* Mo3NbS7Se [P3m1]: r²SCAN+D3(BJ) atomic volume 18.6 Å³ per atom
* R-3m PtCoO2(01-12) on Im-3m Nb(110): r²SCAN+rVV10 interface separation energy 4.09 J/m², shortest film–substrate distance 1.99 Å, work function of PtCoO2 minus that of Nb 0.35 eV
* NpRhYO6 [P-31c]: DFT (r2SCAN) ΔEf -2.73 eV atom⁻¹
* GaTe [R-3m]: HSE06 with spin–orbit coupling intrinsic carrier conc. (T = 600 K) 2.4e+16 cm⁻³, intrinsic carrier conc. (T = 900 K) 4.5e+17 cm⁻³
* Au2Nb4CN [P-3m1]: DFT (r2SCAN) real permittivity ε′ at 633 nm 4.1, imaginary part of the relative permittivity at 633 nm 24
* CdF2·H2O [Cmc21]: r²SCAN+rVV10 in-plane conduction-band effective mass 0.41 m0, density-of-states mass of conduction electrons 0.42 m0, conduction-band effective DOS at 300 K 6.9e+18 cm⁻³, energy distance from the lowest conduction band to the next 4.16 eV, effective mass of holes 4.4 m0, effective hole mass in the layer plane 3.7 m0
* lithium sodalite (Al3Li4Si3O12Cl): DFT (r2SCAN) (remark: signs depend on the cell's orientation) piezoelectric stress constant (e14) 0.21 C/m2
* Cu2Sc2O5 [Pna21], (203) surface: r²SCAN+U+rVV10 (remark: may be polar) surface formation energy 1.54 J/m²